1. tetragonal Ni-Pd-Ag compound NiPd6Ag (space group P4/mmm): r²SCAN Ni local moment 1.11 μ_B
2. cubic nickel selenide Ni5Se8 (space group F-43m): r²SCAN real part of the dielectric constant at a wavelength of 633 nm -3.1, imaginary part of the relative permittivity at 633 nm 17
3. tetragonal C6H4MoN6O8Zn2 (space group I-42m): r²SCAN+rVV10 and r²SCAN largest longitudinal piezoelectric stress constant 0.03 C m⁻², largest shear piezoelectric modulus d 6.6 pC/N, magnitude of the hydrostatic piezoelectric coefficient dh 0.0 pC/N, max. thickness-mode k² 0.3 %, maximum thickness-shear-mode (TSM) coupling coefficient k² 0.7 %, largest thin-film piezoelectric coefficient e31,f 0.09 C m⁻²
4. orthorhombic lithium mercury cadmium sulfide Li12HgCd5S12 (space group Cmm2): r²SCAN+rVV10 theoretical density 3.54 g/cm^3, energy above the convex hull of competing phases 40 meV atom⁻¹, atomisation energy per atom 3.27 eV atom⁻¹
5. BaPtAgSb2 (space group P4/nmm): r²SCAN+rVV10 elastic constant C11 122 GPa, elastic constant C12 50.3 GPa, elastic constant C13 59.9 GPa, elastic constant C33 118 GPa, elastic constant C44 36.8 GPa, elastic constant C66 31.9 GPa
6. tetragonal Y-Sc-Rh compound Y4ScRh5 (space group P4/mmm): r²SCAN reflectivity at 450 nm 30 %, reflectivity at 550 nm 44 %, reflectivity at 633 nm 54 %, reflectivity at 650 nm 57 %
7. V4AuGaN2 (space group P-6m2): r²SCAN electric field gradient (EFG) Vzz at gallium nuclei -14.4 ×10²¹ V/m², EFG asymmetry parameter η at the Ga site 0.00, Ga quadrupolar coupling magnitude 59.4 MHz, highest-frequency Ga NQR line 29.7 MHz, electric field gradient (EFG) Vzz at nitrogen nuclei -0.09 ×10²¹ V/m², EFG asymmetry parameter η at the N site 0.00
8. orthorhombic Ca-Cu-Ga compound CaCu3Ga5 (space group Cmcm): r²SCAN plasma frequency 4.53 eV, rms Fermi velocity ⟨v_F²⟩^(1/2) 6.92 ×10⁵ m/s, ρλ 17.7 ×10⁻¹⁶ Ω m², ωp,min 4.03 eV, Drude plasma energy (maximum over directions) 5.09 eV, resistivity–mean free path product along the best axis 14.3 ×10⁻¹⁶ Ω m²
9. Ba3CrNb2O9 (space group P-3m1): r²SCAN+U (remark: metallic, and in good metals electrons carry most of the heat) bulk/shear modulus ratio 1.67, P-wave velocity VP 6.88 km s⁻¹, shear sound velocity 3.97 km s⁻¹, mean sound velocity vm 4.40 km s⁻¹, ΘD 553 K, amorphous limit of the lattice thermal conductivity 1.5 W m-1 K-1
10. hexagonal Co6Ge2P (space group P-62m): r²SCAN theoretical density 8.53 g/cm^3
11. monoclinic bismuth iron gallium oxide Bi2FeGaO6 (space group Pc): r²SCAN+U formation energy per atom -1.63 eV atom⁻¹
12. K2SnSi6O15 (space group P-1): r²SCAN + spin-orbit coupling VB spin splitting 0.00 meV, k-linear spin-splitting coefficient of the valence band 0.00 eV Å, spin-splitting energy ΔE (CB) 0.00 meV, spin-splitting parameter α of the conduction band 0.00 eV Å
13. P21/m V2O5(001) on Cmcm Al2TiO5(010): r²SCAN+rVV10 W_sep 0.247 J m-2, shortest interatomic distance across the interface 2.05 Å, interface dipole potential step ΔV -0.681 eV
14. hexagonal TiRb2Si3O9 (space group P6_3/m), for T = 600 K: r²SCAN κL ∥ a (within one 100 nm grain) 1.5 W m-1 K-1, grain-interior phonon thermal conductivity parallel to b at 100 nm grain size 1.5 W m-1 K-1, single-grain lattice thermal conductivity κl (c axis, 100 nm grain) 2.1 W m-1 K-1
15. tetragonal iron germanide Fe8Ge (space group I4/mmm): r²SCAN average QTAIM charge of Fe 0.05 e, average QTAIM charge of Ge -0.42 e
16. tetragonal calcium neptunium nitride Ca3NpN4 (space group I4/mmm): r²SCAN mean atomic volume 14.6 Å^3/atom